Simulation summary

HSE06 + SOC run on hexagonal La(OH)3, n-type carriers finished: Seebeck coefficient at 900 K and a carrier concentration of 1e+18 cm⁻³ = -572 uV/K, Seebeck coefficient at 900 K and a carrier concentration of 1e+19 cm⁻³ = -375 uV/K, Seebeck coefficient at 900 K and a carrier concentration of 1e+20 cm⁻³ = -187 uV/K, Seebeck coefficient at 900 K and a carrier concentration of 1e+21 cm⁻³ = -53 uV/K
r²SCAN + SOC run on Ba2P2S6 [P21/c], p-type conduction finished: Seebeck coefficient at 900 K and a carrier concentration of 1e+18 cm⁻³ = 803 uV/K, Seebeck coefficient at 900 K and a carrier concentration of 1e+19 cm⁻³ = 604 uV/K, Seebeck coefficient at 900 K and a carrier concentration of 1e+20 cm⁻³ = 406 uV/K, Seebeck coefficient at 900 K and a carrier concentration of 1e+21 cm⁻³ = 210 uV/K
r²SCAN + SOC run on K2HfF6 [C2/c], holes (remark: The holes are so heavy that they may hop rather than move in bands, which the calculation assumes) finished: Seebeck coefficient at 900 K and a carrier concentration of 1e+18 cm⁻³ = 834 uV/K, Seebeck coefficient at 900 K and a carrier concentration of 1e+19 cm⁻³ = 636 uV/K, Seebeck coefficient at 900 K and a carrier concentration of 1e+20 cm⁻³ = 437 uV/K, Seebeck coefficient at 900 K and a carrier concentration of 1e+21 cm⁻³ = 235 uV/K
DFT-HSE06 run on DyNiBi [F-43m], holes finished: Seebeck coefficient at 900 K and a carrier concentration of 1e+18 cm⁻³ = 44 uV/K, Seebeck coefficient at 900 K and a carrier concentration of 1e+19 cm⁻³ = 102 uV/K, Seebeck coefficient at 900 K and a carrier concentration of 1e+20 cm⁻³ = 177 uV/K, Seebeck coefficient at 900 K and a carrier concentration of 1e+21 cm⁻³ = 64 uV/K
r²SCAN + SOC run on scheelite-type AgIO4, p-type conduction (remark: The undoped crystal's own electrons and holes change the coefficient by 10 μV/K or more up to 10¹⁸ per cm³ at 300 K, up to 10²⁰ at 600 K and up to 10²¹ at 900 K, and the second set's often at heavier doping and lower temperature too. Those values, of which some even have their sign reversed, hang on the gap, and on giving electrons and holes the same relaxation time. r2SCAN usually makes a gap too narrow. HSE06 gives these bands a gap of 1.62 eV; The holes are so heavy that they may hop rather than move in bands, which the calculation assumes) finished: Seebeck coefficient at 900 K and a carrier concentration of 1e+18 cm⁻³ = -216 uV/K, Seebeck coefficient at 900 K and a carrier concentration of 1e+19 cm⁻³ = -219 uV/K, Seebeck coefficient at 900 K and a carrier concentration of 1e+20 cm⁻³ = -113 uV/K, Seebeck coefficient at 900 K and a carrier concentration of 1e+21 cm⁻³ = 231 uV/K
r²SCAN + SOC run on w-InN, n-type carriers (remark: The undoped crystal's own electrons and holes change the coefficient by 10 μV/K or more up to 10¹⁸ per cm³ at 600 K and up to 10¹⁹ at 900 K, and the second set's often at heavier doping and lower temperature too. Those values hang on the gap, and on giving electrons and holes the same relaxation time. r2SCAN usually makes a gap too narrow. HSE06 gives these bands a gap of 0.68 eV) finished: Seebeck coefficient at 900 K and a carrier concentration of 1e+18 cm⁻³ = -85 uV/K, Seebeck coefficient at 900 K and a carrier concentration of 1e+19 cm⁻³ = -92 uV/K
r²SCAN + SOC run on AgAuTeSe3 [P21/m], n-type carriers (remark: The undoped crystal's own electrons and holes change the coefficient by 10 μV/K or more up to 10¹⁹ per cm³ at 300 K, up to 10²⁰ at 600 K and up to 10²⁰ at 900 K, and the second set's often at heavier doping and lower temperature too. Those values, of which some even have their sign reversed, hang on the overlap, and on giving electrons and holes the same relaxation time. r2SCAN can close a real gap. HSE06 gives these bands a gap of 0.28 eV) finished: Seebeck coefficient at 900 K and a carrier concentration of 1e+18 cm⁻³ = 3 uV/K, Seebeck coefficient at 900 K and a carrier concentration of 1e+19 cm⁻³ = -9 uV/K, Seebeck coefficient at 900 K and a carrier concentration of 1e+20 cm⁻³ = -104 uV/K, Seebeck coefficient at 900 K and a carrier concentration of 1e+21 cm⁻³ = -97 uV/K
r²SCAN + SOC run on Y3Ag3SnS8 [R-3m], p-type conduction (remark: The undoped crystal's own electrons and holes change the coefficient by 10 μV/K or more up to 10¹⁹ per cm³ at 600 K and up to 10²⁰ at 900 K, and the second set's often at heavier doping and lower temperature too. Those values, of which some even have their sign reversed, hang on the gap, and on giving electrons and holes the same relaxation time. r2SCAN usually makes a gap too narrow. HSE06 gives these bands a gap of 1.05 eV) finished: Seebeck coefficient at 900 K and a carrier concentration of 1e+18 cm⁻³ = -22 uV/K, Seebeck coefficient at 900 K and a carrier concentration of 1e+19 cm⁻³ = 130 uV/K, Seebeck coefficient at 900 K and a carrier concentration of 1e+20 cm⁻³ = 308 uV/K, Seebeck coefficient at 900 K and a carrier concentration of 1e+21 cm⁻³ = 141 uV/K
r²SCAN + SOC run on Na2CuP [Cmcm], n-type carriers (remark: The undoped crystal's own electrons and holes change the coefficient by 10 μV/K or more up to 10¹⁸ per cm³ at 900 K, and the second set's often at heavier doping and lower temperature too. Those values hang on the gap, and on giving electrons and holes the same relaxation time. r2SCAN usually makes a gap too narrow. HSE06 gives these bands a gap of 1.31 eV) finished: Seebeck coefficient at 900 K and a carrier concentration of 1e+18 cm⁻³ = -458 uV/K, Seebeck coefficient at 900 K and a carrier concentration of 1e+19 cm⁻³ = -388 uV/K, Seebeck coefficient at 900 K and a carrier concentration of 1e+20 cm⁻³ = -214 uV/K, Seebeck coefficient at 900 K and a carrier concentration of 1e+21 cm⁻³ = -90 uV/K
HSE06 + SOC run on LaY3O6 [Ia-3], holes finished: Seebeck coefficient at 900 K and a carrier concentration of 1e+18 cm⁻³ = 824 uV/K, Seebeck coefficient at 900 K and a carrier concentration of 1e+19 cm⁻³ = 626 uV/K, Seebeck coefficient at 900 K and a carrier concentration of 1e+20 cm⁻³ = 428 uV/K, Seebeck coefficient at 900 K and a carrier concentration of 1e+21 cm⁻³ = 232 uV/K
HSE06 + SOC run on tetragonal Rb2TeBr6 [I4/m], electrons finished: Seebeck coefficient at 900 K and a carrier concentration of 1e+18 cm⁻³ = -664 uV/K, Seebeck coefficient at 900 K and a carrier concentration of 1e+19 cm⁻³ = -466 uV/K, Seebeck coefficient at 900 K and a carrier concentration of 1e+20 cm⁻³ = -270 uV/K, Seebeck coefficient at 900 K and a carrier concentration of 1e+21 cm⁻³ = -89 uV/K
HSE06 + SOC run on CaAg2SiTe4 [I-42m], n-type carriers finished: Seebeck coefficient at 900 K and a carrier concentration of 1e+18 cm⁻³ = -647 uV/K, Seebeck coefficient at 900 K and a carrier concentration of 1e+19 cm⁻³ = -450 uV/K, Seebeck coefficient at 900 K and a carrier concentration of 1e+20 cm⁻³ = -263 uV/K, Seebeck coefficient at 900 K and a carrier concentration of 1e+21 cm⁻³ = -107 uV/K
r²SCAN + SOC run on Li2CaHfF8 [I-4], electrons (remark: The electrons are so heavy that they may hop rather than move in bands, which the calculation assumes) finished: Seebeck coefficient at 900 K and a carrier concentration of 1e+18 cm⁻³ = -824 uV/K, Seebeck coefficient at 900 K and a carrier concentration of 1e+19 cm⁻³ = -625 uV/K, Seebeck coefficient at 900 K and a carrier concentration of 1e+20 cm⁻³ = -426 uV/K, Seebeck coefficient at 900 K and a carrier concentration of 1e+21 cm⁻³ = -223 uV/K
HSE06 + SOC run on CaGa2 [P63/mmc], n-type carriers finished: Seebeck coefficient at 900 K and a carrier concentration of 1e+18 cm⁻³ = -30 uV/K, Seebeck coefficient at 900 K and a carrier concentration of 1e+19 cm⁻³ = -30 uV/K, Seebeck coefficient at 900 K and a carrier concentration of 1e+20 cm⁻³ = -34 uV/K, Seebeck coefficient at 900 K and a carrier concentration of 1e+21 cm⁻³ = -51 uV/K
HSE06 + SOC run on BaSr2As4 [Fdd2], n-type carriers finished: Seebeck coefficient at 900 K and a carrier concentration of 1e+18 cm⁻³ = -596 uV/K, Seebeck coefficient at 900 K and a carrier concentration of 1e+19 cm⁻³ = -425 uV/K, Seebeck coefficient at 900 K and a carrier concentration of 1e+20 cm⁻³ = -238 uV/K, Seebeck coefficient at 900 K and a carrier concentration of 1e+21 cm⁻³ = -97 uV/K
r²SCAN + SOC run on TlZrF5 [P21/c], n-type carriers finished: Seebeck coefficient at 900 K and a carrier concentration of 1e+18 cm⁻³ = -738 uV/K, Seebeck coefficient at 900 K and a carrier concentration of 1e+19 cm⁻³ = -540 uV/K, Seebeck coefficient at 900 K and a carrier concentration of 1e+20 cm⁻³ = -342 uV/K, Seebeck coefficient at 900 K and a carrier concentration of 1e+21 cm⁻³ = -151 uV/K
HSE06 + SOC run on Cs3GeF7 [P4/mbm], p-type conduction finished: Seebeck coefficient at 900 K and a carrier concentration of 1e+18 cm⁻³ = 852 uV/K, Seebeck coefficient at 900 K and a carrier concentration of 1e+19 cm⁻³ = 654 uV/K, Seebeck coefficient at 900 K and a carrier concentration of 1e+20 cm⁻³ = 455 uV/K, Seebeck coefficient at 900 K and a carrier concentration of 1e+21 cm⁻³ = 255 uV/K
r²SCAN + SOC run on BaLaGaO4 [P212121], p-type conduction finished: Seebeck coefficient at 900 K and a carrier concentration of 1e+18 cm⁻³ = 827 uV/K, Seebeck coefficient at 900 K and a carrier concentration of 1e+19 cm⁻³ = 629 uV/K, Seebeck coefficient at 900 K and a carrier concentration of 1e+20 cm⁻³ = 431 uV/K, Seebeck coefficient at 900 K and a carrier concentration of 1e+21 cm⁻³ = 236 uV/K
r²SCAN + SOC run on HoIrSi3 [I4mm], n-type carriers (remark: The undoped crystal's own electrons and holes change the coefficient by 10 μV/K or more up to 10²¹ per cm³ at 300 K, up to 10²¹ at 600 K and up to 10²¹ at 900 K, and the second set's often at heavier doping and lower temperature too. Those values, of which some even have their sign reversed, hang on the overlap, and on giving electrons and holes the same relaxation time. In the DFT code and without spin-orbit coupling, HSE06 gives these bands no gap) finished: Seebeck coefficient at 900 K and a carrier concentration of 1e+18 cm⁻³ = 4 uV/K, Seebeck coefficient at 900 K and a carrier concentration of 1e+19 cm⁻³ = 4 uV/K, Seebeck coefficient at 900 K and a carrier concentration of 1e+20 cm⁻³ = 4 uV/K, Seebeck coefficient at 900 K and a carrier concentration of 1e+21 cm⁻³ = 3 uV/K
r²SCAN + SOC run on Pb4ZrTi3O12 [I4mm], p-type conduction finished: Seebeck coefficient at 900 K and a carrier concentration of 1e+18 cm⁻³ = 641 uV/K, Seebeck coefficient at 900 K and a carrier concentration of 1e+19 cm⁻³ = 443 uV/K, Seebeck coefficient at 900 K and a carrier concentration of 1e+20 cm⁻³ = 250 uV/K, Seebeck coefficient at 900 K and a carrier concentration of 1e+21 cm⁻³ = 93 uV/K
HSE06 + SOC run on ScGaO3 [C2/c], p-type conduction finished: Seebeck coefficient at 900 K and a carrier concentration of 1e+18 cm⁻³ = 757 uV/K, Seebeck coefficient at 900 K and a carrier concentration of 1e+19 cm⁻³ = 558 uV/K, Seebeck coefficient at 900 K and a carrier concentration of 1e+20 cm⁻³ = 360 uV/K, Seebeck coefficient at 900 K and a carrier concentration of 1e+21 cm⁻³ = 162 uV/K
HSE06 + SOC run on V2Mo2O11 [R-3m], holes finished: Seebeck coefficient at 900 K and a carrier concentration of 1e+18 cm⁻³ = 855 uV/K, Seebeck coefficient at 900 K and a carrier concentration of 1e+19 cm⁻³ = 658 uV/K, Seebeck coefficient at 900 K and a carrier concentration of 1e+20 cm⁻³ = 459 uV/K, Seebeck coefficient at 900 K and a carrier concentration of 1e+21 cm⁻³ = 263 uV/K
r²SCAN + SOC run on CdZn2O3 [Cc], n-type carriers (remark: The undoped crystal's own electrons and holes change the coefficient by 10 μV/K or more up to 10¹⁸ per cm³ at 900 K, and the second set's often at heavier doping and lower temperature too. Those values hang on the gap, and on giving electrons and holes the same relaxation time. r2SCAN usually makes a gap too narrow. HSE06 gives these bands a gap of 1.72 eV) finished: Seebeck coefficient at 900 K and a carrier concentration of 1e+18 cm⁻³ = -249 uV/K, Seebeck coefficient at 900 K and a carrier concentration of 1e+19 cm⁻³ = -200 uV/K, Seebeck coefficient at 900 K and a carrier concentration of 1e+20 cm⁻³ = -80 uV/K
r²SCAN + SOC run on LiBaP [P63/mmc], p-type conduction finished: Seebeck coefficient at 900 K and a carrier concentration of 1e+18 cm⁻³ = 672 uV/K, Seebeck coefficient at 900 K and a carrier concentration of 1e+19 cm⁻³ = 479 uV/K, Seebeck coefficient at 900 K and a carrier concentration of 1e+20 cm⁻³ = 290 uV/K, Seebeck coefficient at 900 K and a carrier concentration of 1e+21 cm⁻³ = 142 uV/K
r²SCAN + SOC run on Cu2SiSe3 [Cmc21], p-type conduction (remark: The undoped crystal's own electrons and holes change the coefficient by 10 μV/K or more up to 10¹⁸ per cm³ at 900 K, and the second set's often at heavier doping and lower temperature too. Those values hang on the gap, and on giving electrons and holes the same relaxation time. r2SCAN usually makes a gap too narrow. HSE06 gives these bands a gap of 1.68 eV) finished: Seebeck coefficient at 900 K and a carrier concentration of 1e+18 cm⁻³ = 342 uV/K, Seebeck coefficient at 900 K and a carrier concentration of 1e+19 cm⁻³ = 532 uV/K, Seebeck coefficient at 900 K and a carrier concentration of 1e+20 cm⁻³ = 344 uV/K, Seebeck coefficient at 900 K and a carrier concentration of 1e+21 cm⁻³ = 167 uV/K
HSE06 + SOC run on Ba4Zr3TiO12 [I4mm], electrons finished: Seebeck coefficient at 900 K and a carrier concentration of 1e+18 cm⁻³ = -724 uV/K, Seebeck coefficient at 900 K and a carrier concentration of 1e+19 cm⁻³ = -526 uV/K, Seebeck coefficient at 900 K and a carrier concentration of 1e+20 cm⁻³ = -330 uV/K, Seebeck coefficient at 900 K and a carrier concentration of 1e+21 cm⁻³ = -150 uV/K
r²SCAN + SOC run on CaMg3Si4O12 [C2], electrons finished: Seebeck coefficient at 900 K and a carrier concentration of 1e+18 cm⁻³ = -539 uV/K, Seebeck coefficient at 900 K and a carrier concentration of 1e+19 cm⁻³ = -343 uV/K, Seebeck coefficient at 900 K and a carrier concentration of 1e+20 cm⁻³ = -160 uV/K
r²SCAN + SOC run on GaNbO4 [C2/m], n-type carriers finished: Seebeck coefficient at 900 K and a carrier concentration of 1e+18 cm⁻³ = -786 uV/K, Seebeck coefficient at 900 K and a carrier concentration of 1e+19 cm⁻³ = -588 uV/K, Seebeck coefficient at 900 K and a carrier concentration of 1e+20 cm⁻³ = -390 uV/K, Seebeck coefficient at 900 K and a carrier concentration of 1e+21 cm⁻³ = -197 uV/K
HSE06 + SOC run on wurtzite BP [P63mc], p-type conduction finished: Seebeck coefficient at 900 K and a carrier concentration of 1e+18 cm⁻³ = 587 uV/K, Seebeck coefficient at 900 K and a carrier concentration of 1e+19 cm⁻³ = 390 uV/K, Seebeck coefficient at 900 K and a carrier concentration of 1e+20 cm⁻³ = 202 uV/K, Seebeck coefficient at 900 K and a carrier concentration of 1e+21 cm⁻³ = 71 uV/K
HSE06 + SOC run on monoclinic SrAl2O4, n-type carriers finished: Seebeck coefficient at 900 K and a carrier concentration of 1e+18 cm⁻³ = -528 uV/K, Seebeck coefficient at 900 K and a carrier concentration of 1e+19 cm⁻³ = -331 uV/K, Seebeck coefficient at 900 K and a carrier concentration of 1e+20 cm⁻³ = -150 uV/K
HSE06 + SOC run on Bi2(SO4)3 [C2/c], n-type carriers (remark: The electrons are so heavy that they may hop rather than move in bands, which the calculation assumes) finished: Seebeck coefficient at 900 K and a carrier concentration of 1e+18 cm⁻³ = -798 uV/K, Seebeck coefficient at 900 K and a carrier concentration of 1e+19 cm⁻³ = -600 uV/K, Seebeck coefficient at 900 K and a carrier concentration of 1e+20 cm⁻³ = -402 uV/K, Seebeck coefficient at 900 K and a carrier concentration of 1e+21 cm⁻³ = -204 uV/K
HSE06 + SOC run on Hf2ZrSe6 [C2/m], n-type carriers finished: Seebeck coefficient at 900 K and a carrier concentration of 1e+18 cm⁻³ = -312 uV/K, Seebeck coefficient at 900 K and a carrier concentration of 1e+19 cm⁻³ = -466 uV/K, Seebeck coefficient at 900 K and a carrier concentration of 1e+20 cm⁻³ = -280 uV/K, Seebeck coefficient at 900 K and a carrier concentration of 1e+21 cm⁻³ = -108 uV/K